Simulation summary

- famatinite (Cu3S4Sb), substitutional indium impurity at the antimony site, on 1 of 4 sublattice sites: r2SCAN substitutional energy -1.36 eV
- orthorhombic AsBiGa2Sn4 (Aem2), (001)-plane biaxial strain: +3.6%, cell clamped out of plane: LDA theoretical band-gap energy 0.00 eV
- PbFe3(PO4)(SO4)(OH)6 (R3m): r²SCAN+U G 46.7 GPa, elastic modulus 115 GPa, lateral contraction ratio ν 0.23, density 4.28 g/cm³, bulk modulus 71.8 GPa, universal anisotropy factor AU 0.11 [measured: density 4.295 g/cm³ (corkite)]
- A15 AuV3 (Pm-3n): r2SCAN ΔHf -0.12 eV atom⁻¹
- orthorhombic FrRb3SeTe (I2_12_12_1): MS0 ΔHf -1.12 eV atom⁻¹
- monoclinic Cd2O7Sb2 (C2/m): PBEsol ΔHf -1.22 eV atom⁻¹
- tetragonal H5IrSr2 (I4mm): PET-OMAD-S (machine-learned potential) (remark: without LO-TO splitting) ω_max(Γ) 1938 cm⁻¹
- monoclinic S4SbTa (P2/m): r²SCAN+rVV10 Bader volume averaged over Ta sites 12.3 Å^3, Bader volume averaged over Sb sites 17.8 Å^3, Bader volume averaged over S sites 27.0 Å^3
- monoclinic AgCuGa (Cc): PBEsol wavenumber of the lowest-lying optical phonon at the Brillouin zone centre (negative if imaginary) 63.29 cm⁻¹, electron-phonon coupling constant λ 0.432, conduction-electron mean free path at 300 K 10.43 nm
- rhombohedral AuRh2Si4 (R-3m): r2SCAN B0 160 GPa
- rhombohedral Al2Sb2Sr (R-3m): r²SCAN+rVV10 Pugh ratio (K/G) 1.60, longitudinal elastic wave velocity (vl) 4.57 km/s, transverse speed of sound 2.67 km/s, average sound speed v_avg 2.96 km/s, θD 284 K, minimal lattice thermal conductivity (k_min) 0.57 W m-1 K-1
- P6/mmm NdGa2(10-12) on Pm-3m SrZrO3(100): r²SCAN+rVV10 with HSE06 band edges (remark: this method failed a lab check: a barrier's change between two metals on one substrate; 4f levels left out) n-type barrier height 0.962 eV, p-type barrier height 3.89 eV